Computed values

compound & space group & functional & result \\
\hline
hexagonal IrGa₃ & P6₃/mmc & r²SCAN & density 10.50 g/cc; cohesive energy (E_coh) 4.20 eV atom⁻¹; Fermi-level density of states 0.317 per eV per atom \\
tetragonal Ti₃PtZn₂ & P4mm & GGA-PBEsol & density 8.547 g/cc; average nearest-neighbour interatomic distance 2.677 angstrom; cell parameter a 3.210 angstrom; c-axis length 8.853 angstrom; avg. NN distance at the Pt site (14 neighbors) 2.849 angstrom \\